Calculated properties

| Formula | Symmetry | Theory | Volume of the unit cell [Å³] | Number of atoms in the cell |
|---|---|---|---|---|
| strontium magnesium hydride Sr₂MgH₆ | P-3m1 | HSE06 | 108.4 | 9 |